Simulation summary

Within DFT (r2SCAN), SrCu₂O₂ (I4/mmm, tetragonal) is found to have a cell volume of 501.0 Å³ and a number of atoms in the cell of 20.
Within DFT (r2SCAN), AlInGa4PAs5 (Pmm2) is found to have a volume of the conventional unit cell (Z = 1) of 278.8 Å³.
YPtB (P2₁3, cubic) was studied in DFT (r2SCAN), where its unit-cell volume (Z = 4) equals 199.1 Å³.
Within PET-OMat-S+D3(BJ) (machine-learned potential), Na5HCl4 (R-3m) is found to have a cell volume (hexagonal axes) of 608.1 Å³ and a number of formula units Z of 3.